First-principles data

BaCuSi (P213), (001) surface, 13.1 Å film by DFT (r2SCAN) -> density of states within about 0.2 eV of the Fermi energy 0.581 states/eV per atom
tetragonal La₂FeIr₄Pb₃ (P4̄m2) by optB88-vdW -> density of states within about 0.2 eV of the Fermi energy 0.773 states/eV per atom, degree of spin polarisation around EF -28.96 %, maximum site-projected spin moment 2.826 Bohr magnetons
rhombohedral Ga₄AlN₂As₃ (R3m) by DFT (LDA) -> density of states within about 0.2 eV of the Fermi energy 0.072 states/eV per atom
cubic IrRe₃ (Pm3̄m) by hybrid DFT (HSE06) -> density of states within about 0.2 eV of the Fermi energy 0.579 states/eV per atom, average Fermi velocity 6.695 10⁵ m/s
tetragonal MgAu₅Zn₂ (I4/mmm), with the lattice vectors of MgAu₅Ag₂ by WC -> density of states within about 0.2 eV of the Fermi energy 0.296 states/eV per atom
orthorhombic MnPt₂Al (Cmmm) by hybrid DFT (HSE06) (remark: not the ground state) -> density of states within about 0.2 eV of the Fermi energy 0.202 states/eV per atom, degree of spin polarisation around EF 7.09 %, polycrystalline shear modulus in the Voigt-Reuss-Hill approximation 85.58 GPa, E_Hill 221.9 GPa, maximum site-projected spin moment 4.363 Bohr magnetons, Poisson's ratio (Voigt–Reuss–Hill average) 0.296
orthorhombic AgInSn (Ima2) by DFT (PBEsol) -> density of states within about 0.2 eV of the Fermi energy 0.406 states/eV per atom
trigonal ordered Sn₀.₁₂₅Si₀.₈₇₅ (P3m1), -1.6% uniaxial strain parallel to [11̄00] by DFT (PBEsol) -> density of states within about 0.2 eV of the Fermi energy 0.106 states/eV per atom, ΔE vs. the undeformed cell 1.612 meV/atom, uniaxial stress (tension positive) -1.667 GPa
trigonal HfTaSi₂C₄ (P3m1) by r2SCAN+SOC -> density of states within about 0.2 eV of the Fermi energy 0.348 states/eV per atom
tetragonal YC₂, -2% uniaxial strain parallel to [110] by N12 -> density of states within about 0.2 eV of the Fermi energy 0.255 states/eV per atom, average Fermi velocity 9.222 10⁵ m/s, ΔE vs. the undeformed cell 4.158 meV/atom, uniaxial stress (tension positive) -4.645 GPa
tetragonal Pt₂Si (P4/nmm) by r2SCAN+SOC (remark: doubtful: the average over energy may be far from the value at the Fermi level itself, and can even change the other way) -> density of states within about 0.2 eV of the Fermi energy 0.223 states/eV per atom
B2 CdO by hybrid DFT (HSE06) -> density of states within about 0.2 eV of the Fermi energy 0.168 states/eV per atom, average Fermi velocity 1.417 10⁵ m/s
1T-NbSe₂ (P3̄m1), strained +5.4% in shear between [112̄0] and [0001] by GFN1-xTB (tight binding) -> density of states within about 0.2 eV of the Fermi energy 1.206 states/eV per atom, average Fermi velocity 2.022 10⁵ m/s, ΔE vs. the undeformed cell 6.389 meV/atom, shearing stress 2.144 GPa
monoclinic PdPtAuCu₂ (Cm), under an applied pressure of 2.5 GPa by DFT (PBEsol) -> density of states within about 0.2 eV of the Fermi energy 0.454 states/eV per atom
tetragonal BaPbTa₂O₆ (P4/mmm) by optB86b-vdW -> density of states within about 0.2 eV of the Fermi energy 0.347 states/eV per atom
tetragonal YB₂C₂ (I4/mcm), (1 0 1) surface, 10.6 Å thick layer by optB86b-vdW -> density of states within about 0.2 eV of the Fermi energy 0.192 states/eV per atom
orthorhombic Ni₂CuAl (Pmmm) by MS-B86bl -> density of states within about 0.2 eV of the Fermi energy 0.339 states/eV per atom, average Fermi velocity 5.594 10⁵ m/s, energy per atom referenced to the P4/mmm structure 50.99 meV/atom
Al2Sc2Zr (I4/mmm) by r2SCAN+SOC -> density of states within about 0.2 eV of the Fermi energy 0.914 states/eV per atom
tetragonal PdAl₂Se₄ (I4̄2m) by DFT (LDA) -> density of states within about 0.2 eV of the Fermi energy 0.605 states/eV per atom
orthorhombic IrGe₂ (Pnnm) by WC -> density of states within about 0.2 eV of the Fermi energy 0.417 states/eV per atom
monoclinic Pd₅Al (C2/m) by DFT (PBEsol) -> density of states within about 0.2 eV of the Fermi energy 0.821 states/eV per atom, polycrystalline shear modulus in the Voigt-Reuss-Hill approximation 54.57 GPa, E_Hill 149.9 GPa, Poisson's ratio (Voigt–Reuss–Hill average) 0.373, longitudinal wave speed cL in a polycrystal 5.003 km/s, speed of sound (shear waves, polycrystal) 2.250 km/s
TiIrAl2 (I-4m2), (100) surface, 11.7 Å film by vdW-DF-cx -> density of states within about 0.2 eV of the Fermi energy 0.519 states/eV per atom
hexagonal V₄ZnC₂P (P6̄m2), with the lattice vectors of V₄AlC₂P by hybrid DFT (HSE06) -> density of states within about 0.2 eV of the Fermi energy 0.313 states/eV per atom
Sr2CuSi (R3m) by r2SCAN+SOC -> density of states within about 0.2 eV of the Fermi energy 0.631 states/eV per atom, average Fermi velocity 3.649 10⁵ m/s
tetragonal PdAuAgIn (I4̄m2), (100) plane strained biaxially by -3.6% by hybrid DFT (HSE06) -> density of states within about 0.2 eV of the Fermi energy 0.279 states/eV per atom, average Fermi velocity 12.79 10⁵ m/s, ΔE vs. the undeformed cell 19.77 meV/atom, average in-plane stress (σxx + σyy)/2 (tensile > 0) -5.902 GPa
trigonal LaGa₂Ge₂ (P3̄m1) by DFT (PBEsol) -> density of states within about 0.2 eV of the Fermi energy 0.391 states/eV per atom, isotropically averaged Drude plasma energy 4.202 eV, intraband plasma frequency ωp (E ∥ ab) 4.824 eV, free-carrier plasma energy in the c direction 2.534 eV, product of resistivity and electron mean free path, averaged over directions 18.82 10⁻¹⁶ Ω m², basal-plane resistivity scaling figure of merit (ρ0λ) 14.85 10⁻¹⁶ Ω m²
BaCaN4 (C2), -3% biaxial strain in the (001) plane by hybrid DFT (HSE06) -> density of states within about 0.2 eV of the Fermi energy 0.333 states/eV per atom
Ir3Co, (100) film, about 8 Å thick, with Ni for the outermost Co by DFT (PBEsol) (remark: doubtful) -> density of states within about 0.2 eV of the Fermi energy 1.494 states/eV per atom
Fe5Sn (P-3m1) by r2SCAN+SOC -> density of states within about 0.2 eV of the Fermi energy 0.509 states/eV per atom, maximum site-projected spin moment 2.834 Bohr magnetons, maximum absolute local orbital moment 0.074 Bohr magnetons
tetragonal Mg₄Pd₃In (P4/mmm), -1.2% uniaxial strain parallel to [001] by DFT (r2SCAN) -> density of states within about 0.2 eV of the Fermi energy 0.322 states/eV per atom
orthorhombic Pt₂Pd₂Zn (Immm) by HSE12 -> density of states within about 0.2 eV of the Fermi energy 0.437 states/eV per atom
Hf4W (I4/m) by vdW-DF3-opt1 -> density of states within about 0.2 eV of the Fermi energy 1.230 states/eV per atom